Calculated properties

| Compound | Space group | Functional | Result |
|---|---|---|---|
| rhombohedral NbRu | R-3m, No. 166 | DFT (PBE) | conventional cell volume (hexagonal axes) 96.89 Å³; number of formula units Z 3 |
| HfCoSi2 | Pmmm | DFT (PBE) | conventional cell volume 56.45 Å³; number of atoms in the cell 4 |